Computed values

| Formula | Symmetry | Theory | Remark | Result |
|---|---|---|---|---|
| AsF2S2Sb | Pmn2_1 | optB88-vdW | - | unit cell volume (12 atoms) 212.5 Å³ |
| LaNiZr2 | P4/mmm | PET-OMat-S (machine-learned potential) | - | volume of the unit cell (Z = 1) 88.25 Å³; volume per atom 22.06 Å³ |
| Cd2KNaSb2 | P-3m1 | DFT-r2SCAN | - | unit cell volume (6 atoms) 181.2 Å³ |
| GdIrO3 | Imma | DFT-r2SCAN | - | unit-cell volume 527.6 Å³; number of formula units Z 8 |
| AlO3Sm | Pnma | vdW-DF2 | - | unit cell volume 224.6 Å³; number of atoms in the cell 20 |
| GaLa | C2/m | r2SCAN+rVV10 | - | unit cell volume (Z = 4) 207.3 Å³ |
| Ba2Bi2Cd | Cmc2_1 | DFT-HSE06 | - | cell volume V 803.7 Å³; number of atoms in the cell 20 |
| 1T-NbTe2 | P-3m1 | r2SCAN+D4 | - | cell volume (3 atoms) 82.47 Å³ |
| O6Sr2TaTi | P4/mmm | DFT-PBE | - | unit-cell volume 128.6 Å³; number of atoms in the cell 10 |
| Bi2CaGeZn | P-6m2 | rev-vdW-DF2 | - | unit cell volume (Z = 2) 304.8 Å³ |
| Co15Li2Y2 | C2/m | DFT-r2SCAN | - | volume of the unit cell 487.5 Å³; number of formula units Z 2; volume per atom 12.83 Å³ |
| S2Se4SnZr2 | P3m1 | rVV10 | - | unit cell volume (Z = 1) 227.7 Å³ |
| Al2SiTe | I-42d | HSE06+D3 | - | volume of the conventional unit cell (16 atoms) 405.4 Å³ |
| HfMo3V8 | P3m1 | DFT-PBEsol | - | unit cell volume 171.6 Å³; number of formula units Z 1 |
| Co8Ta2TiW | P3m1 | revTPSS | doubtful | volume of the conventional unit cell 144.0 Å³; number of atoms in the cell 12 |
| Ag2CuSn | Pmmn | DFT-PBEsol | - | cell volume 134.4 Å³; number of atoms in the cell 8 |
| HfN3Zr2 | I4/mmm | r2SCAN+rVV10 | - | unit-cell volume (Z = 2) 142.1 Å³ |
| InMn | P4/mmm | BEEF-vdW | - | unit cell volume 36.72 Å³; number of atoms in the cell 2; volume per atom 18.36 Å³ |
| Al2AuZn3 | R-3m | MACE-MPA-0 (machine-learned potential) | - | cell volume V (hexagonal axes) 296.8 Å³; number of atoms in the cell 18 |
| Gd2Ni2Sn | Immm | DFT-r2SCAN | - | unit cell volume (10 atoms) 202.6 Å³ |
| MoN2Ta3 | P3m1 | optPBE-vdW | - | unit-cell volume 80.35 Å³; number of atoms in the cell 6 |
| Sr2PdSe | R-3m | DFT-PBEsol | - | volume of the conventional unit cell (hexagonal axes) 352.9 Å³; number of formula units Z 3 |
| Mo3MnIn2C2 | P3m1 | PET-OMat-S (machine-learned potential) | - | volume of the conventional unit cell (8 atoms) 113.8 Å³ |
| Mg3O4Zn | Pmm2 | DFT-r2SCAN | - | unit-cell volume 88.37 Å³; number of formula units Z 1 |
| Co3Fe2Ni2Pt | Pmmm | PET-OMat-S (machine-learned potential) | - | unit cell volume 93.58 Å³; number of atoms in the cell 8 |
| HgPbBi | P3m1 | DFT (LDA) | - | cell volume V 81.21 Å³; number of formula units Z 1 |
| Rb2K2Cd2SnSi | Amm2 | SCAN | - | unit cell volume 591.4 Å³; number of formula units Z 2 |
| InB2 | P6/mmm | WC | - | cell volume 35.15 Å³; number of formula units Z 1 |
| RhYZn | P-62m | DFT-PBEsol | - | volume of the conventional unit cell (9 atoms) 164.5 Å³ |
| AsCNbTi | P4/mmm | MACE-MPA-0 (machine-learned potential) | - | unit cell volume 56.31 Å³; number of formula units Z 1 |
| 2H-CSi | P6_3mc | DFT-PBEsol | - | volume of the conventional unit cell 41.36 Å³; number of formula units Z 2 |
| CsTiS2 | R3m | DFT-HSE06 | - | unit cell volume (hexagonal axes, Z = 3) 292.3 Å³ |